{"formula": "TiNb4Si2Sb", "sg": "I4/mcm", "xc": "DFT (r2SCAN)", "mean energy of a set of vacancies [eV]": 2.36}